PBE+U predicts that CuFeAsO4 [Pnma] has a conventional cell volume of 349.4 Å³, a number of atoms in the cell of 28 and a volume per atom of 12.48 Å³.

DFT-r2SCAN predicts that orthorhombic Mg2NiGa3 [#25] has a conventional cell volume (Z = 1) of 99.31 Å³.

DFT-r2SCAN gives cubic ScNiAs [#216] a conventional cell volume (Z = 4) of 194.4 Å³.

DFT-r2SCAN gives LiNbSe3 [C2] a conventional cell volume (10 atoms) of 221.7 Å³.

PBE+U gives orthorhombic Eu5Sn2As6 [#55] a conventional cell volume (Z = 2) of 751.4 Å³.

DFT-r2SCAN gives trigonal Y2ZrZn3 [#164] a conventional cell volume of 126.9 Å³, a number of atoms in the cell of 6 and a volume per atom of 21.15 Å³.

DFT-HSE06 predicts that KNbN2 [Fd-3m] has a conventional cell volume of 682.6 Å³, a number of atoms in the cell of 32 and a volume per atom of 21.33 Å³.

LDA+U predicts that Y2Ni2O7 [Fd-3m] has a conventional cell volume (88 atoms) of 893.9 Å³.

SCAN predicts that trigonal InAlPAs [#156] has a conventional cell volume of 96.24 Å³ and a number of formula units Z of 1.

PET-OMAD-S (machine-learned potential) predicts that orthorhombic ZrTaSiGe [#25] has a conventional cell volume (8 atoms) of 137.1 Å³ and a volume per atom of 17.14 Å³.

DFT-PBEsol predicts that tetragonal VRuIr6 [#123] has a conventional cell volume (8 atoms) of 110.1 Å³.

DFT-HSE06 gives orthorhombic BaCaNi2Ru2Ge4 [#21] a conventional cell volume of 372.4 Å³ and a number of formula units Z of 2.

DFT-r2SCAN gives tetragonal Zr2MoIn [#123] a conventional cell volume (Z = 1) of 81.80 Å³ and a volume per atom of 20.45 Å³.

r2SCANh gives cubic perovskite KUO3 a conventional cell volume (Z = 1) of 79.08 Å³.

AM05 gives orthorhombic Ga3As2Sb [#44] a conventional cell volume of 300.5 Å³ and a number of atoms in the cell of 12.

DFT-PBE gives cubic LiPtIn2 [#225] a conventional cell volume of 291.9 Å³ and a number of formula units Z of 4.

DFT-r2SCAN gives orthorhombic La2PtC [#63] a conventional cell volume of 369.0 Å³ and a number of formula units Z of 4.

DFT-r2SCAN predicts that rhombohedral In6Bi [#148] has a conventional cell volume (hexagonal axes) of 584.2 Å³, a number of formula units Z of 3 and a volume per atom of 27.82 Å³.

rev-vdW-DF2 gives monoclinic NbW3S8 [#8] a conventional cell volume (Z = 2) of 432.9 Å³ and a volume per atom of 18.04 Å³.

DFT-r2SCAN predicts that orthorhombic Y5Co2In4 [#55] has a conventional cell volume of 518.1 Å³ and a number of formula units Z of 2.

DFT-r2SCAN gives cubic Cd4Be3Si3O12Se [#218] a conventional cell volume (Z = 2) of 617.8 Å³ and a volume per atom of 13.43 Å³.

PET-OMAD-S (machine-learned potential) gives wurtzite BP [#186] a conventional cell volume of 46.23 Å³ and a number of formula units Z of 2.

r2SCAN+D4 gives trigonal PtAl2V2Te7 [#156] a conventional cell volume (12 atoms) of 336.1 Å³ and a volume per atom of 28.01 Å³.

DFT-PBE gives 2H-BaMnO3 [#194] (remark: not the ground state) a conventional cell volume of 141.5 Å³, a number of formula units Z of 2 and a volume per atom of 14.15 Å³.

r2SCAN+rVV10 gives monoclinic VHf2Se2S4 [#12] a conventional cell volume (18 atoms) of 394.0 Å³.

r2SCAN+rVV10 gives trigonal HfTi2Se6 [#162] a conventional cell volume (Z = 1) of 208.4 Å³ and a volume per atom of 23.15 Å³.

DFT (LDA) gives PbSe [Cmcm] a conventional cell volume of 212.5 Å³, a number of atoms in the cell of 8 and a volume per atom of 26.56 Å³.

r2SCAN+U predicts that monoclinic Na5PuO6 [#12] has a conventional cell volume (Z = 2) of 305.8 Å³.

MS-B86bl predicts that rhombohedral PbSnTe2 [#160] has a conventional cell volume (hexagonal axes) of 414.3 Å³, a number of formula units Z of 3 and a volume per atom of 34.53 Å³.

DFT (LDA) gives rhombohedral GeBiSbTe4 [#160] a conventional cell volume (hexagonal axes) of 644.0 Å³ and a number of formula units Z of 3.

rev-vdW-DF2 gives orthorhombic GeS [#63] a conventional cell volume (Z = 4) of 161.4 Å³.

MACE-MPA-0 (machine-learned potential) predicts that tetragonal MnPdNi6 [#123] has a conventional cell volume (Z = 1) of 94.22 Å³ and a volume per atom of 11.78 Å³.